At the r2SCAN+rVV10 level, Sr6Te3SeS2 [C2/m, monoclinic] shows a vibrational free energy at 50 K of 22 meV/atom, a vibrational free energy at 100 K of 16 meV/atom, a vibrational free energy at 200 K of -9 meV/atom, a vibrational free energy at 298 K of -46 meV/atom, a vibrational free energy at 600 K of -203 meV/atom and a vibrational free energy at 1000 K of -472 meV/atom. According to r2SCAN+rVV10, RbBiS2 [R-3m, rhombohedral] has a vibrational free energy at 50 K of 23 meV/atom, a vibrational free energy at 100 K of 17 meV/atom, a vibrational free energy at 200 K of -9 meV/atom, a vibrational free energy at 298 K of -46 meV/atom, a vibrational free energy at 600 K of -203 meV/atom and a vibrational free energy at 1000 K of -472 meV/atom. At the DFT-r2SCAN level, ZnGeN2 [P2_1/c, monoclinic] shows a vibrational free energy at 50 K of 76 meV/atom, a vibrational free energy at 100 K of 74 meV/atom, a vibrational free energy at 200 K of 66 meV/atom, a vibrational free energy at 298 K of 52 meV/atom, a vibrational free energy at 600 K of -27 meV/atom and a vibrational free energy at 1000 K of -186 meV/atom. At the DFT-r2SCAN level, Co2FeAl [Fm-3m, cubic] shows a vibrational free energy at 50 K of 48 meV/atom, a vibrational free energy at 100 K of 46 meV/atom, a vibrational free energy at 200 K of 37 meV/atom, a vibrational free energy at 298 K of 18 meV/atom, a vibrational free energy at 600 K of -80 meV/atom and a vibrational free energy at 1000 K of -269 meV/atom. At the r2SCAN+rVV10 level, Sr5Te4Se [I4/mmm, tetragonal] shows a vibrational free energy at 50 K of 18 meV/atom, a vibrational free energy at 100 K of 11 meV/atom, a vibrational free energy at 200 K of -18 meV/atom, a vibrational free energy at 298 K of -59 meV/atom, a vibrational free energy at 600 K of -229 meV/atom and a vibrational free energy at 1000 K of -514 meV/atom. According to DFT-r2SCAN, Zn3InGaO6 [R3m] has a vibrational free energy at 50 K of 62 meV/atom, a vibrational free energy at 100 K of 61 meV/atom, a vibrational free energy at 200 K of 51 meV/atom, a vibrational free energy at 298 K of 34 meV/atom, a vibrational free energy at 600 K of -56 meV/atom and a vibrational free energy at 1000 K of -230 meV/atom. According to r2SCAN+rVV10, GaRhSe3 [Pnma, orthorhombic] has a vibrational free energy at 50 K of 32 meV/atom, a vibrational free energy at 100 K of 28 meV/atom, a vibrational free energy at 200 K of 10 meV/atom, a vibrational free energy at 298 K of -19 meV/atom, a vibrational free energy at 600 K of -151 meV/atom and a vibrational free energy at 1000 K of -385 meV/atom. At the r2SCAN+rVV10 level, SbAsP2 [Cm, monoclinic] shows a vibrational free energy at 50 K of 37 meV/atom, a vibrational free energy at 100 K of 33 meV/atom, a vibrational free energy at 200 K of 14 meV/atom, a vibrational free energy at 298 K of -15 meV/atom, a vibrational free energy at 600 K of -144 meV/atom and a vibrational free energy at 1000 K of -375 meV/atom. According to DFT-r2SCAN, BaY2O4 [Pnma] has a vibrational free energy at 50 K of 51 meV/atom, a vibrational free energy at 100 K of 49 meV/atom, a vibrational free energy at 200 K of 37 meV/atom, a vibrational free energy at 298 K of 17 meV/atom, a vibrational free energy at 600 K of -84 meV/atom and a vibrational free energy at 1000 K of -276 meV/atom. At the DFT-r2SCAN level, TaP [I41md] shows a vibrational free energy at 50 K of 48 meV/atom, a vibrational free energy at 100 K of 46 meV/atom, a vibrational free energy at 200 K of 34 meV/atom, a vibrational free energy at 298 K of 13 meV/atom, a vibrational free energy at 600 K of -91 meV/atom and a vibrational free energy at 1000 K of -287 meV/atom. According to DFT-r2SCAN, B2 KF has a vibrational free energy at 50 K of 30 meV/atom, a vibrational free energy at 100 K of 27 meV/atom, a vibrational free energy at 200 K of 8 meV/atom, a vibrational free energy at 298 K of -21 meV/atom, a vibrational free energy at 600 K of -154 meV/atom and a vibrational free energy at 1000 K of -390 meV/atom. According to DFT-r2SCAN, LaOSe [Cmce] has a vibrational free energy at 50 K of 37 meV/atom, a vibrational free energy at 100 K of 33 meV/atom, a vibrational free energy at 200 K of 15 meV/atom, a vibrational free energy at 298 K of -14 meV/atom, a vibrational free energy at 600 K of -142 meV/atom and a vibrational free energy at 1000 K of -370 meV/atom. At the DFT-r2SCAN level, pyrochlore Nd2Tc2O7 shows a vibrational free energy at 50 K of 62 meV/atom, a vibrational free energy at 100 K of 61 meV/atom, a vibrational free energy at 200 K of 51 meV/atom, a vibrational free energy at 298 K of 34 meV/atom, a vibrational free energy at 600 K of -56 meV/atom and a vibrational free energy at 1000 K of -232 meV/atom. According to DFT-r2SCAN, RbTlO2 [R-3m, rhombohedral] has a vibrational free energy at 50 K of 38 meV/atom, a vibrational free energy at 100 K of 35 meV/atom, a vibrational free energy at 200 K of 17 meV/atom, a vibrational free energy at 298 K of -11 meV/atom, a vibrational free energy at 600 K of -137 meV/atom and a vibrational free energy at 1000 K of -363 meV/atom. At the DFT-r2SCAN level, SrPbGeO4 [P2_12_12_1, orthorhombic] shows a vibrational free energy at 50 K of 56 meV/atom, a vibrational free energy at 100 K of 53 meV/atom, a vibrational free energy at 200 K of 39 meV/atom, a vibrational free energy at 298 K of 16 meV/atom, a vibrational free energy at 600 K of -92 meV/atom and a vibrational free energy at 1000 K of -291 meV/atom. At the r2SCAN+rVV10 level, BaCaAg2As2 [P-3m1, trigonal] shows a vibrational free energy at 50 K of 21 meV/atom, a vibrational free energy at 100 K of 14 meV/atom, a vibrational free energy at 200 K of -13 meV/atom, a vibrational free energy at 298 K of -51 meV/atom, a vibrational free energy at 600 K of -214 meV/atom and a vibrational free energy at 1000 K of -489 meV/atom. According to r2SCAN+rVV10, SrNi(CN)4·5H2O [C2/m, monoclinic] has a vibrational free energy at 50 K of 176 meV/atom, a vibrational free energy at 100 K of 174 meV/atom, a vibrational free energy at 200 K of 164 meV/atom, a vibrational free energy at 298 K of 149 meV/atom, a vibrational free energy at 600 K of 74 meV/atom and a vibrational free energy at 1000 K of -69 meV/atom. According to r2SCAN+rVV10, CsYZnTe3 [Cmcm] has a vibrational free energy at 50 K of 17 meV/atom, a vibrational free energy at 100 K of 9 meV/atom, a vibrational free energy at 200 K of -22 meV/atom, a vibrational free energy at 298 K of -65 meV/atom, a vibrational free energy at 600 K of -240 meV/atom and a vibrational free energy at 1000 K of -533 meV/atom. At the r2SCAN+U level, YMnGaO5 [Pbam, orthorhombic] shows a vibrational free energy at 50 K of 73 meV/atom, a vibrational free energy at 100 K of 72 meV/atom, a vibrational free energy at 200 K of 66 meV/atom, a vibrational free energy at 298 K of 53 meV/atom, a vibrational free energy at 600 K of -22 meV/atom and a vibrational free energy at 1000 K of -177 meV/atom. According to DFT-r2SCAN, Co5Al4Si [P4/mmm, tetragonal] has a vibrational free energy at 50 K of 52 meV/atom, a vibrational free energy at 100 K of 51 meV/atom, a vibrational free energy at 200 K of 42 meV/atom, a vibrational free energy at 298 K of 25 meV/atom, a vibrational free energy at 600 K of -68 meV/atom and a vibrational free energy at 1000 K of -249 meV/atom. At the DFT-r2SCAN level, YZr4O9 [P1, triclinic] shows a vibrational free energy at 50 K of 65 meV/atom, a vibrational free energy at 100 K of 63 meV/atom, a vibrational free energy at 200 K of 55 meV/atom, a vibrational free energy at 298 K of 40 meV/atom, a vibrational free energy at 600 K of -44 meV/atom and a vibrational free energy at 1000 K of -211 meV/atom. At the r2SCAN+U level, SrV2O5 [Pmmn, orthorhombic] shows a vibrational free energy at 50 K of 71 meV/atom, a vibrational free energy at 100 K of 70 meV/atom, a vibrational free energy at 200 K of 61 meV/atom, a vibrational free energy at 298 K of 45 meV/atom, a vibrational free energy at 600 K of -38 meV/atom and a vibrational free energy at 1000 K of -204 meV/atom. At the DFT-r2SCAN level, CrP2O8 [C2/c, monoclinic] shows a vibrational free energy at 50 K of 96 meV/atom, a vibrational free energy at 100 K of 95 meV/atom, a vibrational free energy at 200 K of 89 meV/atom, a vibrational free energy at 298 K of 77 meV/atom, a vibrational free energy at 600 K of 10 meV/atom and a vibrational free energy at 1000 K of -130 meV/atom. According to DFT-r2SCAN, NbPd2 [Immm, orthorhombic] has a vibrational free energy at 50 K of 28 meV/atom, a vibrational free energy at 100 K of 24 meV/atom, a vibrational free energy at 200 K of 5 meV/atom, a vibrational free energy at 298 K of -26 meV/atom, a vibrational free energy at 600 K of -163 meV/atom and a vibrational free energy at 1000 K of -405 meV/atom. At the r2SCAN+rVV10 level, Ba3Ag2S4 [C2/m, monoclinic] shows a vibrational free energy at 50 K of 23 meV/atom, a vibrational free energy at 100 K of 17 meV/atom, a vibrational free energy at 200 K of -8 meV/atom, a vibrational free energy at 298 K of -45 meV/atom, a vibrational free energy at 600 K of -202 meV/atom and a vibrational free energy at 1000 K of -469 meV/atom. According to DFT-r2SCAN, MgZnS2 [Cm, monoclinic] has a vibrational free energy at 50 K of 43 meV/atom, a vibrational free energy at 100 K of 40 meV/atom, a vibrational free energy at 200 K of 26 meV/atom, a vibrational free energy at 298 K of 2 meV/atom, a vibrational free energy at 600 K of -112 meV/atom and a vibrational free energy at 1000 K of -322 meV/atom. At the r2SCAN+rVV10 level, Rb4OBr2 [I4/mmm, tetragonal] shows a vibrational free energy at 50 K of 14 meV/atom, a vibrational free energy at 100 K of 3 meV/atom, a vibrational free energy at 200 K of -34 meV/atom, a vibrational free energy at 298 K of -83 meV/atom, a vibrational free energy at 600 K of -277 meV/atom and a vibrational free energy at 1000 K of -594 meV/atom. According to r2SCAN+rVV10, MgInGaSe4 [I-4, tetragonal] has a vibrational free energy at 50 K of 29 meV/atom, a vibrational free energy at 100 K of 24 meV/atom, a vibrational free energy at 200 K of 2 meV/atom, a vibrational free energy at 298 K of -30 meV/atom, a vibrational free energy at 600 K of -173 meV/atom and a vibrational free energy at 1000 K of -421 meV/atom. At the DFT-r2SCAN level, Cu2InAlSe2S2 [P1] shows a vibrational free energy at 50 K of 35 meV/atom, a vibrational free energy at 100 K of 30 meV/atom, a vibrational free energy at 200 K of 11 meV/atom, a vibrational free energy at 298 K of -19 meV/atom, a vibrational free energy at 600 K of -151 meV/atom and a vibrational free energy at 1000 K of -386 meV/atom. At the r2SCAN+rVV10 level, Cs3Ca2MgCl9 [P-3m1, trigonal] shows a vibrational free energy at 50 K of 24 meV/atom, a vibrational free energy at 100 K of 18 meV/atom, a vibrational free energy at 200 K of -8 meV/atom, a vibrational free energy at 298 K of -45 meV/atom, a vibrational free energy at 600 K of -203 meV/atom and a vibrational free energy at 1000 K of -471 meV/atom. According to DFT-r2SCAN, InGaTeO6 [P-31c, trigonal] has a vibrational free energy at 50 K of 74 meV/atom, a vibrational free energy at 100 K of 72 meV/atom, a vibrational free energy at 200 K of 65 meV/atom, a vibrational free energy at 298 K of 51 meV/atom, a vibrational free energy at 600 K of -27 meV/atom and a vibrational free energy at 1000 K of -185 meV/atom. At the r2SCAN+rVV10 level, CuAl5Te8 [C2, monoclinic] shows a vibrational free energy at 50 K of 30 meV/atom, a vibrational free energy at 100 K of 25 meV/atom, a vibrational free energy at 200 K of 2 meV/atom, a vibrational free energy at 298 K of -32 meV/atom, a vibrational free energy at 600 K of -177 meV/atom and a vibrational free energy at 1000 K of -428 meV/atom.